YAgSeS (space group P2$_1$) was studied in r²SCAN with spin–orbit coupling, where its ratio of electrical conductivity to relaxation time along the highest-conductivity axis at 900 K without doping equals 0.00071 ×10¹⁸ per Ω m s, its undoped σ/τ along the second-best conducting axis at 900 K equals 0.00055 ×10¹⁸ per Ω m s and its σ$_3$/τ (undoped, 900 K) equals 0.00046 ×10¹⁸ per Ω m s.
Within HSE06, MgPd3Pt2 (space group P-3m1) is found to have a volume of 15.2 Å³/atom.